formula & space group & system & method & remark & result \\
\hline
rhombohedral LiLu2NbO6 & R3 & - & DFT-r2SCAN & doubtful & mh* (harmonic average over directions) 2.221 m₀ \\
rhombohedral BaGa2B2O7 & R32 & - & DFT-r2SCAN & doubtful & mh* (harmonic average over directions) 8.695 m₀ \\
monoclinic AlInV2O8 & C2/m & - & AM05 & - & mh* (harmonic average over directions) 1.957 m₀; mixing energy relative to InVO4 and AlVO4 in the Cmcm structure -5.124 meV per atom \\
monoclinic K2ZnPbO4 & P2/m & - & DFT-r2SCAN & - & mh* (harmonic average over directions) 1.428 m₀ \\
tetragonal MgLa2SiO6 & I4/m & - & DFT-r2SCAN & - & mh* (harmonic average over directions) 1.530 m₀ \\
AuAsSe4 & C2/c & - & OFR2 & doubtful & mh* (harmonic average over directions) 1.035 m₀ \\
tetragonal MgGa2SnN4 & I-42m & - & r2SCAN+rVV10 & - & mh* (harmonic average over directions) 0.418 m₀ \\
triclinic C7H6N4Te3 & P-1 & - & rVV10 & doubtful: two programs disagree under rVV10 & mh* (harmonic average over directions) 1.394 m₀ \\
monoclinic C6H14N2 & P2_1/c & +0.75% (001) biaxial strain & r2SCAN+D3(BJ)-ATM & - & mh* (harmonic average over directions) 2.295 m₀ \\
tetragonal ordered Ag2S0.5Se0.5 & P4mm & - & BLYP & doubtful: it relaxed to a cell whose proportions differ from the given one's by over 8% & mh* (harmonic average over directions) 0.648 m₀; elastic constant C11 32.11 GPa; elastic constant C12 8.61 GPa; elastic constant C13 0.23 GPa; elastic constant C33 0.72 GPa \\
rhombohedral Na2MgHgF6 & R3 & R3 chemical order, 77% hetero-pairs & DFT-r2SCAN & doubtful & mh* (harmonic average over directions) 5.551 m₀ \\
As2TlO4F & C2/m & - & DFT-r2SCAN & doubtful: it relaxed to a cell whose proportions differ from the given one's by over 8% & mh* (harmonic average over directions) 0.914 m₀ \\
Ag2ZnSiSe3S & P1 & - & DFT-r2SCAN & - & mh* (harmonic average over directions) 0.877 m₀; Γ-point frequency of the computational cell's topmost phonon branch 466.0 cm⁻¹; mixing energy relative to Ag2ZnSiSe4 and Ag2ZnSiS4 in the I-4 structure 2.643 meV per atom \\
orthorhombic KH2NiPO5 & Pmn2_1 & - & DFT-PBEsol & - & mh* (harmonic average over directions) 2.187 m₀; maximum site-projected spin moment 1.597 Bohr magnetons \\
Bi6Se4S2Te3 & C2/m & - & rev-vdW-DF2 & - & mh* (harmonic average over directions) 0.244 m₀; total energy with respect to the Cm-ordered phase 0.289 meV per atom \\
Ca2LiO2Br & R-3m & - & r2SCAN+D4 & - & mh* (harmonic average over directions) 1.053 m₀ \\
monoclinic Zn2MoO4 & C2/c & +2.4% [010] uniaxial strain & WC & - & mh* (harmonic average over directions) 0.329 m₀ \\
Tl2Cu2STe & Amm2 & - & DFT-r2SCAN & doubtful & mh* (harmonic average over directions) 0.280 m₀ \\
SnS2 & R-3m & sheet, 3 layers & PBEsol+D3(BJ) & - & mh* (harmonic average over directions) 0.537 m₀ \\
cubic Na4Br3F & Pm-3m & - & DFT-PBEsol & doubtful & mh* (harmonic average over directions) 1.461 m₀ \\
triclinic I8BrCl3 & P1 & - & optB86b-vdW & doubtful & mh* (harmonic average over directions) 0.832 m₀ \\
rhombohedral Mg2Mn2S3Se & R3m & - & DFT-r2SCAN & not the ground state & mh* (harmonic average over directions) 0.519 m₀; maximum site-projected spin moment 4.438 Bohr magnetons \\
hexagonal yttria & P-3m1 & -3.6% [1-100] uniaxial strain & mBJ & - & mh* (harmonic average over directions) 1.196 m₀ \\
hexagonal quicklime & P6_3/mmc & - & r2SCAN+SOC & - & mh* (harmonic average over directions) 0.858 m₀ \\
cubic H8PNF2 & F-43m & - & TASK & doubtful & mh* (harmonic average over directions) 2.891 m₀ \\
orthorhombic YAlGeO5 & Pbam & - & DFT-r2SCAN & doubtful & mh* (harmonic average over directions) 1.777 m₀ \\
Tl2CdTiS4 & I-42m & - & GLLB-SC & - & mh* (harmonic average over directions) 0.832 m₀ \\
Ba3In4O9 & R32 & - & EV93 & doubtful & mh* (harmonic average over directions) 1.685 m₀ \\
rhombohedral Ca3Al2S6 & R3 & - & DFT-PBEsol & doubtful & mh* (harmonic average over directions) 3.887 m₀ \\
tetragonal AgCd2AlS4 & I-42m & - & DFT-r2SCAN & - & mh* (harmonic average over directions) 1.337 m₀ \\
Al4PAs3 & Amm2 & - & MGGAC & - & mh* (harmonic average over directions) 0.349 m₀ \\
orthorhombic ScSeCl & Pmmn & 2D sheet, N = 2 layers & rVV10 & - & mh* (harmonic average over directions) 0.351 m₀ \\